{"compound": "TlKO2", "space_group": "#166", "method": "r²SCAN with spin–orbit coupling", "remark": "The undoped crystal's own electrons and holes change the coefficient by 10 μV/K or more up to 10¹⁸ per cm³ at 900 K, and the second set's often at heavier doping and lower temperature too. Those values hang on the gap, and on giving electrons and holes the same relaxation time. r2SCAN usually makes a gap too narrow. HSE06 gives these bands a gap of 2.04 eV", "Seebeck coefficient at zero doping and T = 900 K [μV/K]": -556}
{"compound": "GaSe2", "space_group": "P-1", "method": "r²SCAN with spin–orbit coupling", "remark": "The undoped crystal's own electrons and holes change the coefficient by 10 μV/K or more up to 10¹⁸ per cm³ at 600 K and up to 10¹⁹ at 900 K, and the second set's often at heavier doping and lower temperature too. Those values, of which some even have their sign reversed, hang on the gap, and on giving electrons and holes the same relaxation time. r2SCAN usually makes a gap too narrow. HSE06 gives these bands a gap of 1.34 eV", "Seebeck coefficient at zero doping and T = 600 K [μV/K]": -491, "Seebeck coefficient at zero doping and T = 900 K [μV/K]": -360}
{"compound": "CdCuAgSiTe4", "space_group": "#82", "method": "HSE06 with spin–orbit coupling", "Seebeck coefficient at zero doping and T = 600 K [μV/K]": -418, "Seebeck coefficient at zero doping and T = 900 K [μV/K]": -261}
{"compound": "BaGe2P2", "space_group": "#105", "method": "HSE06 with spin–orbit coupling", "intrinsic a-axis thermopower at 900 K [μV/K]": -171, "S_c (undoped, 600 K) [μV/K]": 288, "S_c (undoped, 900 K) [μV/K]": 182}
{"compound": "SnSr3Se4", "space_group": "#123", "method": "HSE06 with spin–orbit coupling", "Seebeck coefficient at zero doping and T = 600 K [μV/K]": 25, "Seebeck coefficient at zero doping and T = 900 K [μV/K]": 10}
{"compound": "CdZn3Te4", "space_group": "P-43m", "method": "r²SCAN with spin–orbit coupling", "Seebeck coefficient at zero doping and T = 900 K [μV/K]": -447}
{"compound": "MgCaGe", "space_group": "#189", "method": "r²SCAN with spin–orbit coupling", "remark": "The undoped crystal's own electrons and holes change the coefficient by 10 μV/K or more up to 10¹⁸ per cm³ at 300 K, up to 10¹⁹ at 600 K and up to 10²⁰ at 900 K, and the second set's often at heavier doping and lower temperature too. Those values, of which some even have their sign reversed, hang on the gap, and on giving electrons and holes the same relaxation time. r2SCAN usually makes a gap too narrow. HSE06 gives these bands a gap of 0.24 eV", "Seebeck coefficient at zero doping and T = 300 K [μV/K]": -52, "Seebeck coefficient at zero doping and T = 600 K [μV/K]": -55, "Seebeck coefficient at zero doping and T = 900 K [μV/K]": -77}
{"compound": "AuCaSb", "space_group": "#194", "method": "r²SCAN with spin–orbit coupling", "remark": "The undoped crystal's own electrons and holes change the coefficient by 10 μV/K or more up to 10²⁰ per cm³ at 300 K, up to 10²⁰ at 600 K and up to 10²⁰ at 900 K, and the second set's often at heavier doping and lower temperature too. Those values, of which some even have their sign reversed, hang on the overlap, and on giving electrons and holes the same relaxation time. r2SCAN can close a real gap", "intrinsic a-axis thermopower at 300 K [μV/K]": 29, "intrinsic a-axis thermopower at 600 K [μV/K]": 5, "intrinsic a-axis thermopower at 900 K [μV/K]": -11, "S_c (undoped, 300 K) [μV/K]": 20}
{"compound": "ZrTe5", "space_group": "#63", "method": "HSE06 with spin–orbit coupling", "S_c (undoped, 300 K) [μV/K]": -128, "S_c (undoped, 600 K) [μV/K]": -109, "S_c (undoped, 900 K) [μV/K]": -93}
{"compound": "AlCdAsSe", "space_group": "#160", "method": "r²SCAN with spin–orbit coupling", "Seebeck coefficient at zero doping and T = 900 K [μV/K]": -610}
{"compound": "La2PdS3", "space_group": "C2/c", "method": "r²SCAN with spin–orbit coupling", "undoped thermopower at 900 K with ∇T along the direction of best electrical conduction [μV/K]": -190, "S (undoped, second-best conducting axis, 900 K) [μV/K]": -681, "intrinsic Seebeck coefficient along the least conductive principal axis at 900 K [μV/K]": -519}
{"compound": "C6H4BrCu2N5", "space_group": "#9", "method": "r²SCAN with spin–orbit coupling", "remark": "The undoped crystal's own electrons and holes change the coefficient by 10 μV/K or more up to 10¹⁸ per cm³ at 900 K, and the second set's often at heavier doping and lower temperature too. Those values hang on the gap, and on giving electrons and holes the same relaxation time. r2SCAN usually makes a gap too narrow", "undoped thermopower at 600 K with ∇T along the direction of best electrical conduction [μV/K]": -678, "undoped thermopower at 900 K with ∇T along the direction of best electrical conduction [μV/K]": -679, "S (undoped, second-best conducting axis, 600 K) [μV/K]": 554}